First-principles data

crystal; symmetry; case; method; remark; result
Li4Y3InF16; P-4; -; r²SCAN; -; net magnetization 0.00 μB per atom
TlCdFe₂I₈; P1; -; r²SCAN+U+rVV10; -; "thallium 6s occupation number per atom 2.0; occupied Tl 6s band centre relative to the VBM -3.92 eV; thallium 6p occupation number per atom 0.9; cadmium 4d occupation number per atom 10; occupied Cd 4d band centre relative to the VBM -8.05 eV; iron 3d occupation number per atom 6.2"
Cr₂Pd₈Ge; Immm; -; r²SCAN; -; N(EF) 0.74 per eV per atom
La₂Mg₄NiRu; Amm2; -; r²SCAN; -; "lanthanum 5d occupation number per atom 2.8; occupied La 5d band center relative to the Fermi level -1.84 eV; lanthanum 4f occupation number per atom 0.2; occupied La 4f band center relative to the Fermi level -1.24 eV; nickel 3d occupation number per atom 9.0; occupied Ni 3d band center relative to the Fermi level -1.63 eV"
YScBiTe; R3m; -; r²SCAN+rVV10; -; "reflectance at a wavelength of 450 nm 36 %; reflectance at a wavelength of 550 nm 35 %; reflectance at a wavelength of 633 nm 40 %; reflectance at a wavelength of 650 nm 40 %"
NaSc(SeO₃)₂; Pnma; -; r²SCAN; -; "scandium 3d occupation number per atom 1.2; occupied Sc 3d band centre relative to the VBM -3.35 eV; selenium 4p occupation number per atom 2.1; occupied Se 4p band centre relative to the VBM -4.94 eV; oxygen 2p occupation number per atom 4.9; occupied O 2p band centre relative to the VBM -2.71 eV"
ZnTiV(PO4)3; R3c; -; r²SCAN+U; -; calculated Eg^dir 1.32 eV
AgNbTeO₆; P3̄1c; electrons in the conduction band; HSE06 with spin–orbit coupling; -; "900 K Seebeck coefficient when doped to 1e+18 carriers per cubic centimeter -658 uV/K; 900 K Seebeck coefficient when doped to 1e+19 carriers per cubic centimeter -459 uV/K; 900 K Seebeck coefficient when doped to 1e+20 carriers per cubic centimeter -264 uV/K; 900 K Seebeck coefficient when doped to 1e+21 carriers per cubic centimeter -83 uV/K"
La2P4O13; C2/c; -; r²SCAN; -; specific heat at constant volume at 298 K 0.504 J/g·K
Mn₃Zn₂N; P4₁32; -; r²SCAN; -; net magnetization 0.00 μB per atom
FePd₂Pt₈; C2/m; -; r²SCAN; -; total DOS at the Fermi energy calculated with SOC 1.02 per eV per atom
YReNSeF₂; Immm; -; r²SCAN+rVV10; -; net magnetization 0.00 μB per atom
LaRh3 on AlGaN2(0001); -; -; r²SCAN; -; interfacial energy 1.14 J/m2
EuPdP; P6₃/mmc; 151Eu Mössbauer spectroscopy; r²SCAN; -; "Eu isomer shift relative to EuF₃ -7.8 mm/s; quadrupole coupling eQV_zz at the Eu site -3.36 mm/s; electric field gradient Vzz at Eu -2.68 ×10²¹ V/m²; asymmetry parameter of the electric field gradient at Eu 0.00"
Sn₂Si₃; Imm2; pressurized to 3 GPa; PET-OMAD-S (machine-learned potential); -; V/N 24.2 Å^3/atom
Sr2AuZn3; Imm2; -; MACE-MPA-0 (machine-learned potential); -; bulk elastic modulus 35 GPa
Hg₄SSe₂Te; I4̄2m; -; GGA-PBEsol; -; E_form -0.18 eV atom⁻¹
Lu5Ru4In; P4/mmm; -; r²SCAN; -; "elastic constant C33 134.5 GPa; elastic constant C44 51.40 GPa; Poisson's ratio from the Hill-averaged bulk and shear moduli 0.292; speed of sound (longitudinal, polycrystalline) 3.854 km s⁻¹; polycrystalline transverse sound velocity 2.088 km s⁻¹; θD from elastic constants 257.5 K"
CdNi2O4; I41/amd; (001) surface; r²SCAN; -; E_surf 1.01 J/m2
FeInO3; R-3; -; r²SCAN+U shifted to the HSE06 gap; -; "E_onset (direct absorption, α = 1/μm) 3.67 eV; calculated onset energy in excess of the band gap Eg 0.19 eV; E_onset (direct absorption, α = 10/μm) 4.15 eV; α_dir(589 nm) 0.00 per μm; ideal solar cell efficiency for a 0.5 μm thick absorber with direct absorption only 0.7 %"
Nb4InC2Sb; P-6m2; -; r²SCAN; -; calculated E_gap with SO coupling 0.00 eV
Zn₂SiO₄-III; Pnma; -; r²SCAN; -; "u_rms(O) along a at 298 K 0.094 Å; RMS atomic displacement (O, b axis, 298 K) 0.088 Å; rms vibrational amplitude of oxygen in the c direction at 298 K 0.091 Å"
KHCl2; R-3m; -; mBJ; -; conduction-band effective mass 1.39 mₑ
Ba₂RhSbO₆; Fm3̄m; -; r²SCAN; -; highest ν_NQR(O) 2.81 MHz
Sr₈SbAs₅; I4̄; -; r²SCAN+rVV10; -; "11 component of the elastic stiffness tensor in Voigt notation 79.5 GPa; 12 component of the elastic stiffness tensor in Voigt notation 20.0 GPa; 13 component of the elastic stiffness tensor in Voigt notation 19.2 GPa; 33 component of the elastic stiffness tensor in Voigt notation 86.6 GPa; 44 component of the elastic stiffness tensor in Voigt notation 17.2 GPa; 66 component of the elastic stiffness tensor in Voigt notation 12.4 GPa"
SrNb₈O₁₄; Pbam; -; r²SCAN; -; "mean atoms-in-molecules (AIM) basin volume for Sr 16.9 Å³; mean atoms-in-molecules (AIM) basin volume for Nb 11.1 Å³; mean atoms-in-molecules (AIM) basin volume for O 12.7 Å³"
BaF₃; P2₁/m; -; r²SCAN; -; V/N 15.4 Å^3/atom
La₂ZnO₄; Pnma; -; r²SCAN; -; conduction-band effective mass 0.63 mₑ
WMoSiGe₃; Cm; neutral germanium vacancy defect (next to 3 Ge, 3 Mo, 2 Si and 2 W), 36-site supercell; r²SCAN; -; mean density of states in a window of roughly ±0.4 eV centred on EF 0.333 states/eV per atom
B₂AsSb; R3m; -; GGA-PBEsol; -; V/N 15.8 Å^3/atom
Li₃Cr₂PuSe₆; C2/m; -; r²SCAN; -; "effective electron mass m*e (∥ [101]) 0.83 mₑ; electron effective mass along the b axis 1.4 mₑ; electron mass 2° off the [101̄] direction 2.6 mₑ"
K₃Rh(C₂O₄)₂Cl₂·4H₂O; C2/m; electrons in the conduction band; HSE06 with spin–orbit coupling; The electrons are so heavy that they may hop rather than move in bands, which the calculation assumes; "900 K Seebeck coefficient when doped to 1e+18 carriers per cubic centimeter -745 uV/K; 900 K Seebeck coefficient when doped to 1e+19 carriers per cubic centimeter -546 uV/K; 900 K Seebeck coefficient when doped to 1e+20 carriers per cubic centimeter -346 uV/K; 900 K Seebeck coefficient when doped to 1e+21 carriers per cubic centimeter -132 uV/K"